Calculated properties

- amorphous 71Nb2O5·29Bi2O3: r²SCAN+rVV10 (remark: a learned potential made the glass; this method failed its lab check; its conductivities tend to be low) Allen-Feldman thermal conductivity (600 K) 0.754 W/(m K)
- Hg2Ni3O8 (No. 12), temperature: 600, bands: hse06, carriers: holes, doping: 19: perturbation theory (r²SCAN+U) electronic permittivity, as AMSET was given it 10.5
- Li2MnS3 (No. 12): r2SCAN formation energy -1.15 eV/atom
- Mn2Ge (I4/mmm), (100) surface, 8.8 Å film: PBEsol+DMFT largest lasting moment of a d shell in the paramagnet 3.879 μB, largest instantaneous moment of a d shell 3.959 μB
- ZnZrNb2O8 (No. 3), niobium-on-zirconium antisite defect: r²SCAN with HSE06 band edges emission width at 300 K (hole capture at charge 0) 0.56 eV
- Sc3Pd12Sn (P4/mmm): r2SCAN unscreened plasma energy of free electrons 3.57 eV, least unscreened plasma energy over polarisations 3.08 eV, lowest plasmon 8.96 eV, sunlight absorbed by an opaque piece 43 %, daylight through a 10 nm film 13 %, width of hyperbolic range 0.00 eV
- ordered CuTe0.5S0.5 (No. 115): r2SCAN interband ε2 (0.5 eV) 44, interband ε2 (0.75 eV) 41, interband ε2 (1 eV) 25, interband ε2 (1.25 eV) 8.9, interband ε2 (1.5 eV) 4.5, interband ε2 (2 eV) 1.4
- CeSc3S6 (P21/m): r2SCAN volume 21.0 Å³/atom